Calculated properties

crystal, symmetry, theory, remark, result
VCrLa2S6, "P2_1/c, No. 14", r²SCAN, -, total spin moment 5.0 μB/formula unit
L10 NiFe, -, PW91, -, total spin moment 3.19 μB per formula unit
CuNdO3, "Pm-3m, No. 221", PBEsol+SOC, another spin order may be lower, magnetic moment 2.78 μB/formula unit
NaNO2, Imm2, r2SCAN+rVV10, -, total magnetic moment 0.00 μB per formula unit
TiMnNaF6, "P4_2nm, No. 102", r²SCAN, -, net moment per formula unit 0.00 μB
Ti2CF2, P-3m1, r2SCAN+rVV10, -, total magnetic moment 0.00 μB/formula unit
Sn2Y2Li, "P4/mbm, No. 127", PBE, -, total magnetic moment 0.00 μB/formula unit
Rh9La3SiB5, "P-62m, No. 189", r²SCAN, -, total spin moment 0.00 μB per formula unit
Ta2Zr2HfO11, "Pnna, No. 52", r²SCAN, -, magnetic moment 0.00 μB/formula unit
MnAuO2, "R-3m, No. 166", mBEEF, another spin order may be lower, magnetic moment 4.0 μB/formula unit
TaHg7Tl16Te16, "P1, No. 1", r2SCAN+rVV10, -, net moment 0.00 μB/formula unit
perovskite potassium nickel trifluoride, "Pm-3m, No. 221", PBE0, -, total magnetic moment 0.00 μB per formula unit
Cd2AsP, P212121, r²SCAN, -, total magnetic moment 0.00 μB/formula unit
Ag2PbNpI8, P-1, r2SCAN+U, -, magnetic moment 0.00 μB/formula unit
Al3Co, "C2/m, No. 12", r²SCAN, -, total magnetic moment 0.00 μB per formula unit
NbTa2B6, "P6/mmm, No. 191", PBEsol, -, total spin moment per formula unit 0.00 μB
FeV3S4Cl4, Cc, r2SCAN+D4, -, total magnetic moment per formula unit 1.00 Bohr magnetons
NiGeB2O6, "R-3, No. 148", r2SCAN+U+rVV10, the magnetic order is undecided, total spin moment 2.0 μB per formula unit
BeCoTbSi, "Cmcm, No. 63", PBE, 4f moments left out, total spin moment per formula unit 0.00 μB
σ-nickel pyrophosphate, "P2_1/c, No. 14", PBE, not the ground state, total magnetic moment 4.00 μB per formula unit
AlBiO3, "I4/m, No. 87", r2SCAN+rVV10, -, net moment 0.00 μB/formula unit
SrRh2Se4, Pnma, r2SCAN+rVV10, -, total magnetic moment 0.00 μB per formula unit
Fe2Si3, "P-3m1, No. 164", r²SCAN, -, magnetic moment 0.00 μB/formula unit
VMgCuCaSe4, "P1, No. 1", r²SCAN, the magnetic order is undecided, net moment per formula unit 0.76 μB
ErCu3Se3, P-31m, r²SCAN, 4f moments left out, magnetic moment 0.00 μB per formula unit
Li2YBiI6, Pm, r2SCAN+D4, -, total spin moment 0.00 μB per formula unit
U4O11, "C2/m, No. 12", r2SCAN+U, -, total magnetic moment 0.00 μB per formula unit
BaNa4As2, "R-3m, No. 166", r2SCAN+rVV10, -, total magnetic moment per formula unit 0.00 μB
Pt5TiSc2, "P4/mmm, No. 123", PBE, -, total magnetic moment per formula unit 0.00 Bohr magnetons
VBa3O6, "P-1, No. 2", r²SCAN, -, magnetic moment per formula unit 0.56 μB
corundum-type vanadium sesquioxide, -, LDA, other calculations of this phase find no net moment, magnetic moment 2.24 μB per formula unit
RhNiKCl6, "P312, No. 149", LDA, another spin order may be lower, total magnetic moment per formula unit 2.00 μB